DFT results

[r2SCAN] YTiAg4 (Cmmm) (remark: another spin order may be lower): total spin moment = 1.23 μB per formula unit
[PBEsol] Ni12CdAl3 (P4/mmm) (remark: another spin order may be lower): total magnetic moment = 3.40 μB per formula unit
[r2SCAN+rVV10] LaTaON2 (Fmmm): total spin moment = 0.00 μB per formula unit
[PBE] Ba2Pb (Fm-3m): total magnetic moment = 0.00 μB/formula unit